C3Si2Ti5 MAX phase
functional: HSE
computed band-gap energy: 0.0 eV

CuInSTe (#9)
functional: r²SCAN+rVV10
computed band-gap energy: 0.5 eV

Cr7C3 (Pnma)
functional: HSE
computed band-gap energy: 0.1 eV
experimental value: Cr7C3 (phase not stated): band gap 0 eV (metallic, no gap)

PdAuNiSn2 (P3m1)
functional: HISS
computed band-gap energy: 0.0 eV

intermetallic Ca2MgPt4Sn3 (#115)
functional: r²SCAN
computed band-gap energy: 0.0 eV

Cd2GeO4 (C2/m), on the lattice of Cd2SnO4
functional: HSE
computed band-gap energy: 1.5 eV
experimental value: unstrained Cd2GeO4 (amorphous): optical gap 3.4 eV

CSe2 (Cmce)
functional: DD-r²SCANH
computed band-gap energy: 3.3 eV

AlFe2GaRh2Ti2 (#115), [100], [001] shear strain component = +2.25%
functional: r²SCAN
remark: doubtful: the gap is so narrow that the bands may be crossed or inverted
computed band-gap energy: 0.1 eV

Mn2ZrTaO8 (Cmmm)
functional: HSE
computed band-gap energy: 0.0 eV

zinc-blende ZnSe, under biaxial strain of +2% in the (110) plane, other dimensions fixed
functional: WC
computed band-gap energy: 0.9 eV
experimental value: unstrained ZnSe (zincblende, F-43m): band gap 2.7 eV (298 K)

Ga4SSe5 (#8)
functional: evGW@r²SCAN
computed band-gap energy: 2.4 eV

scandium tungsten nitride Sc2WN4 (#42)
functional: r²SCAN
computed band-gap energy: 0.5 eV

Gd2Co2Hg (Cmmm)
functional: r²SCAN
computed band-gap energy: 0.0 eV

B2K3O12Ta3 (#189)
functional: HSE
computed band-gap energy: 4.2 eV
experimental value: band gap 4.0 eV (tungsten bronze)

fersmite (calcium metaniobate), r2SCAN-optimized structure
functional: PBEsol+DMFT at 600 K, paramagnetic
computed band-gap energy: 4.8 eV

Co2GeLaScSi (#44)
functional: r²SCAN+rVV10
computed band-gap energy: 0.0 eV

intermetallic Ni3Ag2Ga (#65)
functional: HLE17
computed band-gap energy: 0.0 eV

intermetallic Co2Ag2Ni (#107)
functional: HSE
computed band-gap energy: 0.0 eV

chromous chloride (#58)
functional: RPBE
remark: it relaxed far from the starting structure
computed band-gap energy: 1.7 eV

intermetallic CuPtNi2Al2 (#38), +1.6% strain along [001], no Poisson relaxation
functional: HSE
computed band-gap energy: 0.0 eV

gallium tin sulfide Ga2Sn2S5 (#33), r2SCAN-optimized structure
functional: G0W0@r²SCAN, plus r²SCAN's shift by spin-orbit coupling
computed band-gap energy: 2.6 eV
experimental value: Ga2Sn2S5 (orthorhombic): band gap 2.14 eV

B6N5P (#25)
functional: DFT-LDA
computed band-gap energy: 0.4 eV

Dy4Te3S4 (C2/m)
functional: GW (G0W0@r²SCAN)
remark: 4f levels left out
computed band-gap energy: 2.5 eV

CPSc3 (#63)
functional: r²SCAN+SOC
computed band-gap energy: 0.0 eV